LaAg2BiS4 (P2/m, monoclinic), electrons as charge carriers / HSE06 with spin–orbit coupling / largest ratio of power factor to scattering time at 300 K 8.9 ×10¹⁰ W/(m K² s) / largest ratio of power factor to scattering time at 600 K 22 ×10¹⁰ W/(m K² s) / largest ratio of power factor to scattering time at 900 K 34 ×10¹⁰ W/(m K² s)
layered perovskite K2MgF4, electrons as charge carriers / r2SCAN with spin–orbit coupling / largest ratio of power factor to scattering time at 300 K 3.2 ×10¹⁰ W/(m K² s) / largest ratio of power factor to scattering time at 600 K 8.8 ×10¹⁰ W/(m K² s) / largest ratio of power factor to scattering time at 900 K 16 ×10¹⁰ W/(m K² s)
ThGa2 (I41/amd, tetragonal), valence-band holes / r2SCAN with spin–orbit coupling (remark: The undoped crystal's own electrons and holes change the coefficient by 10 μV/K or more up to 10²⁰ per cm³ at 300 K, up to 10²⁰ at 600 K and up to 10²¹ at 900 K, and the second set's often at heavier doping and lower temperature too. Those values hang on the overlap, and on giving electrons and holes the same relaxation time. r2SCAN can close a real gap. HSE06 gives these bands no gap) / largest ratio of power factor to scattering time at 300 K 37 ×10¹⁰ W/(m K² s) / largest ratio of power factor to scattering time at 600 K 59 ×10¹⁰ W/(m K² s) / largest ratio of power factor to scattering time at 900 K 57 ×10¹⁰ W/(m K² s)
Sc2HfS5 (Cmcm, orthorhombic), valence-band holes / r2SCAN with spin–orbit coupling / largest ratio of power factor to scattering time at 300 K 6.0 ×10¹⁰ W/(m K² s) / largest ratio of power factor to scattering time at 600 K 16 ×10¹⁰ W/(m K² s) / largest ratio of power factor to scattering time at 900 K 27 ×10¹⁰ W/(m K² s)
InAs3O9 (Cc, monoclinic), electrons as charge carriers / r2SCAN with spin–orbit coupling / largest ratio of power factor to scattering time at 300 K 2.8 ×10¹⁰ W/(m K² s) / largest ratio of power factor to scattering time at 600 K 7.8 ×10¹⁰ W/(m K² s) / largest ratio of power factor to scattering time at 900 K 14 ×10¹⁰ W/(m K² s)
MoN2 (P63/mmc, hexagonal), electrons as charge carriers / r2SCAN with spin–orbit coupling (remark: The undoped crystal's own electrons and holes change the coefficient by 10 μV/K or more up to 10¹⁸ per cm³ at 900 K, and the second set's often at heavier doping and lower temperature too. Those values hang on the gap, and on giving electrons and holes the same relaxation time. r2SCAN usually makes a gap too narrow. HSE06 gives these bands a gap of 1.50 eV) / largest ratio of power factor to scattering time at 300 K 39 ×10¹⁰ W/(m K² s) / largest ratio of power factor to scattering time at 600 K 91 ×10¹⁰ W/(m K² s) / largest ratio of power factor to scattering time at 900 K 130 ×10¹⁰ W/(m K² s)
Cs2SiF6 (Fm-3m, cubic), valence-band holes / HSE06 with spin–orbit coupling (remark: The holes are so heavy that they may hop rather than move in bands, which the calculation assumes) / largest ratio of power factor to scattering time at 300 K 0.80 ×10¹⁰ W/(m K² s) / largest ratio of power factor to scattering time at 600 K 0.48 ×10¹⁰ W/(m K² s) / largest ratio of power factor to scattering time at 900 K 0.49 ×10¹⁰ W/(m K² s)
BaYAuSe3 (Cmcm, orthorhombic), valence-band holes / r2SCAN with spin–orbit coupling / largest ratio of power factor to scattering time at 300 K 5.0 ×10¹⁰ W/(m K² s) / largest ratio of power factor to scattering time at 600 K 14 ×10¹⁰ W/(m K² s) / largest ratio of power factor to scattering time at 900 K 24 ×10¹⁰ W/(m K² s)
chalcopyrite AgInTe2, valence-band holes / r2SCAN with spin–orbit coupling (remark: The undoped crystal's own electrons and holes change the coefficient by 10 μV/K or more up to 10¹⁸ per cm³ at 600 K and up to 10¹⁹ at 900 K, and the second set's often at heavier doping and lower temperature too. Those values, of which some even have their sign reversed, hang on the gap, and on giving electrons and holes the same relaxation time. r2SCAN usually makes a gap too narrow. HSE06 gives these bands a gap of 0.79 eV) / largest ratio of power factor to scattering time at 300 K 5.1 ×10¹⁰ W/(m K² s) / largest ratio of power factor to scattering time at 600 K 15 ×10¹⁰ W/(m K² s) / largest ratio of power factor to scattering time at 900 K 29 ×10¹⁰ W/(m K² s)
In3(BF4)F2 (Cmcm, orthorhombic), valence-band holes / r2SCAN with spin–orbit coupling / largest ratio of power factor to scattering time at 300 K 9.1 ×10¹⁰ W/(m K² s) / largest ratio of power factor to scattering time at 600 K 18 ×10¹⁰ W/(m K² s) / largest ratio of power factor to scattering time at 900 K 26 ×10¹⁰ W/(m K² s)
AlN (R3m, rhombohedral), valence-band holes / r2SCAN with spin–orbit coupling / largest ratio of power factor to scattering time at 600 K 37 ×10¹⁰ W/(m K² s)
TlSmS2 (R-3m, rhombohedral), electrons as charge carriers / r2SCAN with spin–orbit coupling / largest ratio of power factor to scattering time at 300 K 27 ×10¹⁰ W/(m K² s) / largest ratio of power factor to scattering time at 600 K 68 ×10¹⁰ W/(m K² s) / largest ratio of power factor to scattering time at 900 K 110 ×10¹⁰ W/(m K² s)
Sr2SeS (R-3m), holes / r2SCAN with spin–orbit coupling / maximum power factor divided by relaxation time at 600 K with a Seebeck coefficient magnitude of at least 100 μV/K 19 ×10¹⁰ W/(m K² s)
BaAu2SiSe3S (P1, triclinic), electrons as charge carriers / r2SCAN with spin–orbit coupling / largest ratio of power factor to scattering time at 300 K 2.9 ×10¹⁰ W/(m K² s) / largest ratio of power factor to scattering time at 600 K 10 ×10¹⁰ W/(m K² s) / largest ratio of power factor to scattering time at 900 K 20 ×10¹⁰ W/(m K² s)
BaSrHfSnO6 (F-43m, cubic), valence-band holes / HSE06 with spin–orbit coupling / largest ratio of power factor to scattering time at 300 K 34 ×10¹⁰ W/(m K² s) / largest ratio of power factor to scattering time at 600 K 61 ×10¹⁰ W/(m K² s) / largest ratio of power factor to scattering time at 900 K 74 ×10¹⁰ W/(m K² s)
elpasolite Cs2NaLaCl6 (Fm-3m, cubic), electrons as charge carriers / r2SCAN with spin–orbit coupling (remark: The electrons are so heavy that they may hop rather than move in bands, which the calculation assumes) / largest ratio of power factor to scattering time at 300 K 0.18 ×10¹⁰ W/(m K² s) / largest ratio of power factor to scattering time at 600 K 0.27 ×10¹⁰ W/(m K² s) / largest ratio of power factor to scattering time at 900 K 0.45 ×10¹⁰ W/(m K² s)
Zn3Mo2O9 (P21/m, monoclinic), electrons as charge carriers / r2SCAN with spin–orbit coupling (remark: The electrons are so heavy that they may hop rather than move in bands, which the calculation assumes) / largest ratio of power factor to scattering time at 300 K 4.6 ×10¹⁰ W/(m K² s) / largest ratio of power factor to scattering time at 600 K 6.8 ×10¹⁰ W/(m K² s) / largest ratio of power factor to scattering time at 900 K 7.9 ×10¹⁰ W/(m K² s)
BiWSbO6 (C2, monoclinic), electrons as charge carriers / r2SCAN with spin–orbit coupling / largest ratio of power factor to scattering time at 300 K 6.7 ×10¹⁰ W/(m K² s) / largest ratio of power factor to scattering time at 600 K 13 ×10¹⁰ W/(m K² s) / largest ratio of power factor to scattering time at 900 K 20 ×10¹⁰ W/(m K² s)
MgAgAs-type HoAuSn, valence-band holes / HSE06 / largest ratio of power factor to scattering time at 300 K 12 ×10¹⁰ W/(m K² s) / largest ratio of power factor to scattering time at 600 K 31 ×10¹⁰ W/(m K² s) / largest ratio of power factor to scattering time at 900 K 52 ×10¹⁰ W/(m K² s)
PdF4 (Fdd2, orthorhombic), valence-band holes / HSE06 with spin–orbit coupling (remark: The holes are so heavy that they may hop rather than move in bands, which the calculation assumes) / largest ratio of power factor to scattering time at 300 K 11 ×10¹⁰ W/(m K² s) / largest ratio of power factor to scattering time at 600 K 15 ×10¹⁰ W/(m K² s) / largest ratio of power factor to scattering time at 900 K 16 ×10¹⁰ W/(m K² s)
KBe2(BO3)F2 (R32), holes / HSE06 with spin–orbit coupling / largest ratio of power factor to scattering time at 300 K 16 ×10¹⁰ W/(m K² s) / largest ratio of power factor to scattering time at 600 K 25 ×10¹⁰ W/(m K² s) / largest ratio of power factor to scattering time at 900 K 29 ×10¹⁰ W/(m K² s)
Hf3TiO8 (P-1), electrons / r2SCAN with spin–orbit coupling (remark: The electrons are so heavy that they may hop rather than move in bands, which the calculation assumes) / largest ratio of power factor to scattering time at 300 K 4.6 ×10¹⁰ W/(m K² s) / largest ratio of power factor to scattering time at 600 K 3.7 ×10¹⁰ W/(m K² s) / largest ratio of power factor to scattering time at 900 K 3.3 ×10¹⁰ W/(m K² s)
La3Ga5SiO14 (P3, trigonal), electrons as charge carriers / HSE06 with spin–orbit coupling / maximum power factor divided by relaxation time at 600 K with a Seebeck coefficient magnitude of at least 100 μV/K 7.1 ×10¹⁰ W/(m K² s) / maximum power factor divided by relaxation time at 900 K with a Seebeck coefficient magnitude of at least 100 μV/K 14 ×10¹⁰ W/(m K² s)
RhSiTe (P21/c), holes / r2SCAN with spin–orbit coupling (remark: The undoped crystal's own electrons and holes change the coefficient by 10 μV/K or more up to 10¹⁸ per cm³ at 600 K and up to 10¹⁹ at 900 K, and the second set's often at heavier doping and lower temperature too. Those values hang on the gap, and on giving electrons and holes the same relaxation time. r2SCAN usually makes a gap too narrow. HSE06 gives these bands a gap of 0.95 eV) / largest ratio of power factor to scattering time at 300 K 24 ×10¹⁰ W/(m K² s) / largest ratio of power factor to scattering time at 600 K 63 ×10¹⁰ W/(m K² s) / largest ratio of power factor to scattering time at 900 K 90 ×10¹⁰ W/(m K² s)